DFT results

monoclinic strontium pyroborate (001)/cubic potassium magnesium fluoride (110) interface by r2SCAN+rVV10 with HSE06 band edges => valence offset (film less substrate) 2.34 eV, conduction offset (film less substrate) -1.29 eV
ordered Mg0.875Zn0.125O (space group Pmmm, no. 47) by r2SCAN => mean lattice thermal conductivity at 300 K 23.06 W/(m K), mean lattice thermal conductivity at 300 K with a single isotope of each element 24.23 W/(m K)
ordered Hf0.5Zr0.5Fe5 (space group Pmmm, no. 47) by r2SCAN => quadrupole coupling size (Zr) 42.8 MHz, highest NQR line (Zr) 12.8 MHz
CuCd2As2O8 (space group P-1, no. 2) by r2SCAN+U => energy above hull 0.0 meV/atom, density 5.31 g/cm³
ScPu2Cl6 (scandium plutonium chloride) (space group C2/m, no. 12) by r2SCAN+rVV10 => site moments (Sc) 0.39 μB, site moments (Pu) 5.22 μB
Zn3WN4 (zinc tungsten nitride) (space group Pmn2_1, no. 31), (230) facet by LDA => surface energy 1.19 J/m²
MoFeSi (space group Pnma) by r2SCAN => shear modulus 101 GPa, Young's modulus 260 GPa
monoclinic Ga2O3, F-Hf pair (F_O–Hf_Ga) by r2SCAN (remark: F_O–Hf_Ga(0) has rearranged away from the named sites; at or just beyond a band edge in HSE06) => transition level above valence band (+2/0) 3.30 eV
intermetallic TaRhCu2 (space group Pmmn, no. 59), at the lattice parameters of TaNiCu2 by PBEsol => density of states within about 0.2 eV of the Fermi level 0.568 states/eV per atom
ordered InSe0.75S0.25 (space group P6_3mc, no. 186) by HSE06 => computed least direct gap 1.28 eV
Sr2Ga2O5 (space group Pbca) by r2SCAN => highest phonon frequency 753 cm-1, mean phonon frequency 319 cm-1, Debye temperature of the mean phonon frequency 612 K, widest phonon gap 55 cm-1, zero point energy 59.3 meV/atom, isochoric specific heat at 298 K 0.454 J/(g K)
Y2MnInC (yttrium manganese indium carbide) (space group P4/mmm, no. 123) by r2SCAN => log moment slope with log volume 0.56, hydrostatic bulk modulus 87.4 GPa
Ca6SnO8 (calcium tin oxide) (space group Fm-3m, no. 225), N atom occupying an O lattice site, 24e (0.22, 0, 0) by HSE06 => transition level above valence band (+1/0) 1.30 eV, transition level below conduction band (+1/0) 3.61 eV
intermetallic La5Cu2Au3Al15 (space group I4mm, no. 107) by r2SCAN => elastic constant (C11) 158 GPa, elastic constant (C12) 38.9 GPa, elastic constant (C13) 66.3 GPa, elastic constant (C33) 143 GPa, elastic constant (C44) 65.1 GPa, elastic constant (C66) 56.3 GPa
rock-salt NbC (space group Fm-3m, no. 225) by r2SCAN => mean Bader basin volume (Nb) 10.8 Å³, mean Bader basin volume (C) 11.7 Å³
LiVPO4 (space group Cmcm) by r2SCAN+U => rms displacement at 298 K (Li, a) 0.153 Å, rms displacement at 298 K (Li, b) 0.102 Å, rms displacement at 298 K (Li, c) 0.096 Å, rms displacement at 298 K (V, a) 0.064 Å, rms displacement at 298 K (V, b) 0.064 Å, rms displacement at 298 K (V, c) 0.067 Å
intermetallic Ca2AgGa3Al4 (space group P-4m2, no. 115) by r2SCAN => shear modulus 37.0 GPa, Young's modulus 93.8 GPa, Poisson ratio 0.27, density 4.20 g/cm³, hydrostatic bulk modulus 66.6 GPa, universal anisotropy index 0.38
RbDyZnTe3 (rubidium dysprosium zinc telluride) (space group Cmcm, no. 63) by r2SCAN+rVV10 => electrons per atom (filled shells, Rb 4p) 6.0, band centre from the valence band top (filled shells, Rb 4p) -11.22 eV, electrons per atom (filled shells, Dy 5d) 1.9, electrons per atom (filled shells, Zn 3d) 10, band centre from the valence band top (filled shells, Zn 3d) -7.00 eV, electrons per atom (filled shells, Te 5s) 1.8
RhCo2NiAl4 (space group R-3m) by r2SCAN => net magnetic moment 0.23 μB per atom
CaY2ZrO6 (calcium yttrium zirconium oxide) (space group R3, no. 146), Y on the Zr site by r2SCAN with HSE06 band edges (remark: further charges may be stable) => transition level above valence band (0/-1) 1.20 eV, transition level below conduction band (0/-1) 5.03 eV
monoclinic HfO2, C-Ta pair (C_O–Ta_Hf) by r2SCAN => binding energy (positive if they attract) (C_O(+3) + Ta_Hf(+1) → C_O–Ta_Hf(+4)) -0.39 eV, binding energy (positive if they attract) (C_O(+2) + Ta_Hf(+1) → C_O–Ta_Hf(+3)) -0.03 eV, binding energy (positive if they attract) (C_O(+1) + Ta_Hf(+1) → C_O–Ta_Hf(+2)) 0.36 eV, binding energy (positive if they attract) (C_O(-2) + Ta_Hf(+1) → C_O–Ta_Hf(-1)) 1.31 eV, binding energy (positive if they attract) (C_O(-2) + Ta_Hf(0) → C_O–Ta_Hf(-2)) 0.45 eV
wolframite-type MoNiO4 (space group P2/c, no. 13) by r2SCAN (remark: not the ground state) => lowest optical phonon at the zone centre (negative if imaginary) 107.5 cm⁻¹
Zr4PdSn (space group P4/mcc) by r2SCAN => computed band gap 0.00 eV
Aurivillius-phase Nb2Bi2SrO9 (space group Cmc2_1, no. 36), Pb atom occupying a Bi lattice site, under the most favorable growth conditions for the defect by r2SCAN with HSE06 band edges (remark: further charges may be stable) => formation energy with Fermi level in mid gap 0.46 eV
tetragonal calcium peroxide (001)/kesterite-type CZTS(001) stack by r2SCAN+rVV10 => work of separation 0.623 J/m², shortest distance across 1.98 Å, interface dipole -1.11 eV
BaSrO4 (space group Cmmm), +1% biaxial strain in the (100) plane, other dimensions held by RS-DDH => computed smallest direct gap 5.504 eV
ordered Hg0.875Cd0.125Ga2O4 (space group P-43m, no. 215) by r2SCAN => bulk modulus 177 GPa
intermetallic TaNbCrRu(110) surface (space group P4mm, no. 99), thickness t = 8.7 Å by r2SCAN (remark: doubtful: the cells may be in different spin or electronic states, so their differences needn't come from the stated change) => density of states within about 0.2 eV of the Fermi level 0.934 states/eV per atom
Hf2Zr2TiC3N2 (space group Cm), dilute Cu solute by r2SCAN => heat of solution of Cu 2.27 eV, heat of solution of Cu at saturation 2.27 eV, change of volume by one atom of Cu 3.2 Å³, excess of the heat at saturation over that from the element 0.00 eV
intermetallic Ti2ZnGa (space group P4/mmm, no. 123) by MS-B86bl => density of states within about 0.2 eV of the Fermi level 0.847 states/eV per atom, mean Fermi velocity 2.869 10⁵ m/s
Sr3Al2As4 (strontium aluminum arsenide) (space group Pnnm, no. 58) by r2SCAN+rVV10 shifted to the HSE06 gap => refractive index at 589 nm (along a) 3.08, refractive index at 589 nm (along b) 3.25, refractive index at 589 nm (along c) 3.36
K2UO4 (potassium uranium oxide) (space group I4/mmm, no. 139), U interstitial, under the most favorable growth conditions for the defect by r2SCAN with HSE06 band edges (remark: further charges may be stable) => formation energy with Fermi level at valence band top (charge +1) 1.47 eV